Simulation summary

formula; symmetry; system; functional; computed electronic band gap of the surface [eV]
cubic HfO2; Fm-3m; (111) surface, ending in O over Hf; r²SCAN; 4.30